Computed values

* BaZn2Hf2O7 [I4/mmm]: r2SCAN ab-plane effective electron mass 0.43 m_0, electron effective mass along [001] 0.53 m_0
* La2CoIn [P4/mmm]: r2SCAN total magnetic moment per atom 0.2 Bohr magnetons per atom
* BaCuAs [P63/mmc]: r2SCAN volume 25 Å³ per atom
* In<sub>6</sub>Ho<sub>11</sub>Ge<sub>4</sub> [#139]: r2SCAN germanium 4s occupation number per atom 1.3, centre of gravity of the occupied Ge 4s states with respect to the Fermi energy -8.27 eV, germanium 4p occupation number per atom 3.2, centre of gravity of the occupied Ge 4p states with respect to the Fermi energy -2.01 eV
* scandium trialuminide (ScAl<sub>3</sub>) [#166], using the YAl<sub>3</sub> cell parameters: HISS+SOC calculated band gap 0.0 eV
* Ru<sub>2</sub>CaAsP [#107]: r2SCAN CIELAB lightness L* 74, CIELAB a* -2, CIELAB b* 3, metric chroma C*<sub>ab</sub> 3
* Al<sub>6</sub>Au<sub>2</sub>Ba<sub>2</sub>Ge<sub>3</sub> [#107]: r2SCAN ρ × λ (worst axis) 240 ×10⁻¹⁶ Ω m²
* TaFeIrZn [F-43m]: LDA wavenumber of the lowest-lying optical phonon at the Brillouin zone centre (negative if imaginary) 174.4 cm⁻¹
* La3Au2O [C2/c]: r2SCAN CIELAB lightness L* 75, CIELAB a* 1, CIELAB b* 17, metric chroma C*<sub>ab</sub> 17
* Ti<sub>2</sub>Cu<sub>2</sub>Tb<sub>2</sub>Ba<sub>2</sub>O<sub>11</sub> [#123]: r2SCAN+U (remark: 4f levels left out) energy above hull (E<sub>hull</sub>) 37 meV per atom, ρ<sub>calc</sub> 6.97 g cm⁻³, net moment of the non-4f electrons 0.00 μB per formula unit
* WMoS4 [Cmm2]: r2SCAN+rVV10 and r2SCAN frequency of the most intense IR-active phonon 380 cm⁻¹, highest infrared intensity among the vibrational modes 20.8 km/mol, ΣI_IR 57.4 km/mol, highest infrared-active longitudinal optical mode frequency 459 cm⁻¹
* Ga<sub>4</sub>AuRh<sub>5</sub> [#123]: r2SCAN N_4d(E<sub>F</sub>) of Rh in states/(eV·Rh atom) 0.44, N_5d(E<sub>F</sub>) of Au in states/(eV·Au atom) 0.18, N_4s(E<sub>F</sub>) of Ga in states/(eV·Ga atom) 0.012, N_4p(E<sub>F</sub>) of Ga in states/(eV·Ga atom) 0.083
* HgSbAs [#160]: r2SCAN+rVV10 Fermi-level density of states 0.18 per eV per atom
* BaTiF<sub>6</sub>(11-20) (R-3m) grown on Ba<sub>2</sub>ZnAs<sub>2</sub>(010) (Ibam): r2SCAN+rVV10 work of separation (WoS) 0.444 J/m^2, closest atomic contact across the interface 2.69 angstrom, dipole potential step across the interface 1.71 eV
* C<sub>3</sub>H<sub>5</sub>N<sub>5</sub>O<sub>3</sub>Zn [#9]: r2SCAN+rVV10 linear pressure coefficient of E<sub>g</sub> -45.8 meV/GPa, calculated dE_g/d ln V 1.46 eV, calculated volume deformation potential of the minimum direct band gap 1.06 eV, incompressibility K 31.9 GPa
* ZnP<sub>2</sub>S<sub>6</sub> [#15], S self-interstitial: HSE06 (remark: further charges may be stable) E(-1/0) - E<sub>VBM</sub> 2.40 eV, E<sub>CBM</sub> - E(-1/0) 0.64 eV, E(-2/-1) - E<sub>VBM</sub> 2.85 eV, E<sub>CBM</sub> - E(-2/-1) 0.20 eV
* CuAlCl4 [P-42c], interstitial Cu: r2SCAN with HSE06 band edges E(-1/+1) - E<sub>VBM</sub> 2.77 eV, E<sub>CBM</sub> - E(-1/+1) 1.72 eV
* ZnPdZr<sub>6</sub> [#139]: r2SCAN elastic constant C<sub>11</sub> 141 GPa, elastic constant C<sub>12</sub> 88.8 GPa, elastic constant C<sub>13</sub> 92.2 GPa, elastic constant C<sub>33</sub> 146 GPa, elastic constant C<sub>44</sub> 62.9 GPa, elastic constant C<sub>66</sub> 63.0 GPa
* RbCoMnSe3 [P21/m]: r2SCAN average Bader volume per Rb atom 28.0 Å3, average Bader volume per Co atom 13.2 Å3, average Bader volume per Mn atom 12.2 Å3, average Bader volume per Se atom 33.8 Å3
* Sn<sub>2</sub>Sb [#139]: r2SCAN+rVV10 bare plasma frequency ω<sub>pl</sub> 8.12 eV, v<sub>F</sub>,rms 12.3 ×10⁵ m/s, ρ<sub>0</sub> × λ 9.67 ×10⁻¹⁶ Ω m², lowest Drude plasma frequency 6.58 eV, largest principal plasma frequency 8.79 eV, product of bulk resistivity and mean free path (ρ<sub>0λ</sub>) along the optimal axis 8.51 ×10⁻¹⁶ Ω m²
* Y2MgS4 [Cmc21]: r2SCAN (remark: signs depend on the cell's orientation) e<sub>15</sub> -0.02 C m⁻², e<sub>24</sub> 0.02 C m⁻², e<sub>31</sub> -0.35 C m⁻², e<sub>32</sub> -0.02 C m⁻², e<sub>33</sub> -0.12 C m⁻²
* chromium nitride (CrN) [#139], ε<sub>biax</sub> = -2% in the (110) plane: PET-OMat-S (machine-learned potential) ΔE vs. the undeformed cell 13.04 meV per atom, average in-plane stress (σ<sub>xx</sub> + σ<sub>yy</sub>)/2 (tensile > 0) -13.02 GPa
* C3Si2 [Imm2]: GFN1-xTB (tight binding) wavenumber of the lowest-lying optical phonon at the Brillouin zone centre (negative if imaginary) 63.16 cm⁻¹
* NiZnLa<sub>2</sub>O<sub>6</sub> [#148], calculated at 300 K: r2SCAN+U κ<sub>lat</sub> 2.4 W m-1 K-1, isotope-pure lattice thermal conductivity (LTC) 2.4 W m-1 K-1, κ<sub>ph</sub> with boundary scattering for 100 nm grains 2.1 W m-1 K-1, lattice heat diffusivity 0.81 mm²/s, ρc_v 2.90 MJ/(m³ K), mode-heat-capacity-weighted average anharmonic linewidth as a percentage of frequency 3.4
* Pb<sub>4</sub>Pt [#125]: r2SCAN (remark: metallic, and in good metals electrons carry most of the heat) ratio of bulk to shear moduli (K/G) 3.69, speed of longitudinal sound waves 2.42 km/s, transverse elastic wave velocity v<sub>t</sub> 1.08 km/s, average sound speed v<sub>avg</sub> 1.22 km/s, θ<sub>D</sub> 120 K, κ<sub>L</sub>,min 0.28 W m-1 K-1
* ordered Hf<sub>0.5</sub>Ti<sub>0.5</sub>V<sub>2</sub> [#160]: r2SCAN (remark: the magnetic order is undecided) highest magnetic moment on any atom 1.26 Bohr magnetons, saturation magnetisation μ_0M_s 0.02 T, magnitude of the spin polarisation P at the Fermi energy 5 %, ferromagnetic stabilization energy relative to the lowest competing magnetic order -16 meV per magnetic atom
* Th<sub>2</sub>YRb<sub>3</sub>Te<sub>6</sub> [#12]: r2SCAN+rVV10 closest Y–Te contact distance 3.12 angstrom, closest Th–Te contact distance 3.17 angstrom, closest Rb–Te contact distance 3.58 angstrom
* LiNpO2(AsO4) [P-1]: r2SCAN+U arsenic 4p occupation number per atom 1.1, band center ε_4p − E<sub>VBM</sub> of occupied As states -4.75 eV, oxygen 2p occupation number per atom 4.7, band center ε_2p − E<sub>VBM</sub> of occupied O states -2.43 eV
* TiSi<sub>2</sub> on top of β-Ga<sub>2</sub>O<sub>3</sub>(-201): r2SCAN γ<sub>int</sub> -1.26 J/m^2
* SrTi2H6 [P21/c]: r2SCAN calculated band gap 0.0 eV
* Cu<sub>2</sub>TlKBr<sub>4</sub> [#23]: r2SCAN+rVV10 potassium electric field gradient (V<sub>zz</sub>) 0.89 ×10²¹ V/m², η<sub>Q</sub>(K) 0.96, size of the K NMR quadrupolar coupling C<sub>Q</sub> 1.30 MHz, position of the highest-frequency peak in the potassium NQR spectrum 0.742 MHz, thallium electric field gradient (V<sub>zz</sub>) -3.55 ×10²¹ V/m², η<sub>Q</sub>(Tl) 0.30
* ordered Sn<sub>0.25</sub>Ge<sub>0.75</sub>O<sub>2</sub> [#71], conduction-band electrons: HSE06 + spin-orbit coupling Seebeck coefficient S at T = 300 K and doping concentration 1e+18 cm⁻³ -320 μV/K, Seebeck coefficient S at T = 300 K and doping concentration 1e+19 cm⁻³ -141 μV/K, Seebeck coefficient S at T = 300 K and doping concentration 1e+20 cm⁻³ -37 μV/K